Q: What does GGA-PBEsol give for cubic antiperovskite Ba3SnO?
A: The cell volume (5 atoms) is 158.8 Å³ and the volume per atom is 31.76 Å³.

Task: estimate the GFN1-xTB (tight binding) result for In2GaAlP4 [Cm, No. 8].
Answer: cell volume V 380.8 Å³ and number of formula units Z 2

Q: What does r²SCAN give for Sc2CoAl4Ge2 [I4/mmm, No. 139]?
A: The volume of the conventional unit cell is 302.4 Å³ and the number of atoms in the cell is 18.

Q: What does GFN1-xTB (tight binding) give for Sn7Si [P-43m, No. 215]?
A: The unit-cell volume (8 atoms) is 259.8 Å³.